First-principles data

According to r2SCAN, Ra₂LaBiO₆ (space group R-3) has an electron DOS effective mass of 1.0 m_e, a Nc at room temperature of 2.6e+19 per cm³, a CB1–CB2 separation of 3.34 eV, a mh of 3.6 m_e, a hole DOS effective mass of 20 m_e and an effective DOS Nv (T = 300 K) of 2.2e+21 per cm³.

According to r2SCAN+rVV10, CdGaCl₃ (space group Pnma) has an energy above hull (E_hull) of 66 meV/atom, a cohesive energy of the solid of 2.83 eV/atom and a ρ of 3.85 g/cm^3.

At the PBEsol level, the (10-11) Ta₆NbCo₆ surface (space group R-3m) (thickness t = 12.6 Å) shows a surface energy γ of 3.28 J m-2.

According to r2SCAN, SrCa₂O₃ (space group Immm) has a wavenumber of the lowest-lying optical phonon at the Brillouin zone centre (negative if imaginary) of -191.1 cm-1, an average electronic part of the relative permittivity of 3.525 and a polarization-averaged long-wavelength refractive index of 1.878.

According to r2SCAN, LaOS (space group Cmce) (T/K = 300) has a lattice component of thermal conductivity (κl) of 5.9 W/(m·K), a lattice thermal conductivity κ_pure of isotopically pure material of 6.0 W/(m·K), a lattice thermal conductivity at a grain size of 100 nm of 4.0 W/(m·K), a thermal diffusivity of the lattice of 3.2 mm²/s, an isochoric heat capacity per unit volume of 1.86 MJ/(m³ K) and a heat-capacity-weighted phonon–phonon linewidth in per cent of frequency of 2.0.

According to r2SCAN, CuZnSe2 (space group Cm) has a ⟨q_Bader⟩(Cu) of 0.51 e, a ⟨q_Bader⟩(Zn) of 0.80 e and a ⟨q_Bader⟩(Se) of -0.65 e.

According to r2SCAN, TiTa₅Nb₄ (space group C2/m) has a ħω_p of 5.55 eV, a √⟨v_F²⟩ of 3.83 ×10⁵ m/s, a ρλ of 6.76 ×10⁻¹⁶ Ω m², a minimum plasma frequency of 5.29 eV, a max. plasma freq. of 5.70 eV and a ρ0λ along the best axis of 6.38 ×10⁻¹⁶ Ω m².

According to r2SCAN, Nb₄InGaC₂ (space group P-6m2) has a distance between the nearest niobium and carbon atoms of 2.18 Å, a distance between the nearest niobium and gallium atoms of 2.83 Å and a distance between the nearest niobium and indium atoms of 3.04 Å.

According to r2SCAN, ZrGa₂ (space group I4₁/amd) has an avg. Bader vol. (Zr) of 15.3 Å3 and an avg. Bader vol. (Ga) of 18.9 Å3.

At the MEAM (force field) level, Cr₃Mn₄ (space group I4/mmm) shows a bulk modulus of 152 GPa.

According to r2SCAN+rVV10, Pt(110) on an orthorhombic CsPbBr₃(010) substrate has a shortest film–substrate distance of 2.51 Å and an interfacial dipole shift of 0.123 eV.

According to r2SCAN, InGaN2 (space group Pmc21) has a slope of Eg versus pressure of 26.2 meV/GPa, a calculated band gap volume deformation potential of -4.31 eV, a calculated direct-gap volume deformation potential aV of -4.31 eV and a bulk modulus −V(∂P/∂V) of 165 GPa.

At the r2SCAN+rVV10 with HSE06 band edges level, N_Se in zirconium triselenide (space group P2₁/m) (on the 2e position, fractional coordinates 0.61, 0.25, 0.83) shows a ZPL of the conduction-band-to-defect transition (initial charge state 0) of 0.64 eV, a relaxation energy E_rel (electron capture, initial charge 0) of 0.36 eV, a mean energy of the phonons coupled to electron capture by a center of charge 0 of 39 meV, a lower limit of the Huang-Rhys parameter for electron capture at q = 0 of 9.2 and a classical barrier for electron capture by multiphonon emission at a center of charge 0 of 0.06 eV.

According to PBEsol+DMFT, the (010) trivanadium tetrasulfide surface (space group C2/m) (thickness t = 6.4 Å) (remark: not the ground state) has a largest persistent d-electron local moment in the paramagnet of 2.509 μB and a maximum short-time (τ = 0) d-shell moment of 2.794 μB.

At the r2SCAN level, FeNiPt (space group Cc) shows a calculated VBM–CBM gap of 0.00 eV.

According to LDA, KAlS₂ (space group R-3m) has a Debye temperature from elastic wave velocities of 459.1 K.